{"formula": "YSc2SiC", "sg": "P4/mmm", "xc": "DFT-PBEsol", "remark": "without LO-TO splitting", "top optical phonon [cm-1]": 532}
{"formula": "BiSnPt2", "sg": "Pmmn, #59", "xc": "DFT-r2SCAN", "elastic constant (C44) [GPa]": 39.4, "elastic constant (C55) [GPa]": 25.6, "elastic constant (C66) [GPa]": 44.3}
{"formula": "HfNi2Sb", "sg": "P6_3/mmc, #194", "xc": "DFT-r2SCAN", "calculated band gap [eV]": 0.00}
{"formula": "sulvanite NbCu3S4", "case": "niobium interstitial", "xc": "r2SCAN with HSE06 band edges", "unpaired electrons (charge +3)": 0.00, "unpaired electrons (charge +2)": 1, "unpaired electrons (charge +1)": 2, "unpaired electrons (charge 0)": 1, "unpaired electrons (charge -1)": 2}
{"formula": "PtZrHfS6", "sg": "P3m1, #156", "case": "+2.25% biaxial strain parallel to (0001)", "xc": "HSE06+D3(BJ)", "lowest optical phonon at the zone centre (negative if imaginary) [cm⁻¹]": 29.06}
{"formula": "Cr4GeSe8", "sg": "R-3m, #166", "xc": "r2SCAN with spin–orbit coupling", "magnetic anisotropy constant [MJ/m³]": -1.48, "magnetic anisotropy energy [meV per magnetic atom]": -0.66, "spin magnetisation [T]": 0.42}
{"formula": "cubic Y2O3", "case": "yttrium-site calcium, on the 8a site, fractional coordinates 0, 0, 0", "xc": "r2SCAN with HSE06 band edges", "remark": "further charges may be stable", "transition level above valence band (0/-1) [eV]": 1.00, "transition level below conduction band (0/-1) [eV]": 4.65}
{"formula": "AlFe8", "sg": "R-3, #148", "xc": "DFT-r2SCAN", "energy of formation [eV/atom]": -0.09}